DFT results

r2SCAN meta-GGA gives rhombohedral ruthenium carbide (Ru7C) (space group R-3m) a formation energy per atom of 0.1 eV atom⁻¹.

r2SCAN meta-GGA predicts that V2FePd6 (space group Fmmm) has a density of states at the Fermi level of 0.55 per eV per atom.

r2SCAN+rVV10 gives the MgAg(110) (Pm-3m)/HoS(100) (Fm-3m) interface a work of interfacial separation of 1.13 J/m², a shortest nearest-neighbor distance across the interface of 2.87 Å and a ΔΦ (MgAg relative to HoS) of 1.68 eV.

r2SCAN+rVV10 gives monoclinic calcium yttrium copper telluride (CaYCuTe3) (space group P21/m) a √⟨u²⟩ per Cartesian component for Ca at 298 K of 0.121 Å, a √⟨u²⟩ per Cartesian component for Y at 298 K of 0.104 Å, a √⟨u²⟩ per Cartesian component for Cu at 298 K of 0.148 Å and a √⟨u²⟩ per Cartesian component for Te at 298 K of 0.108 Å.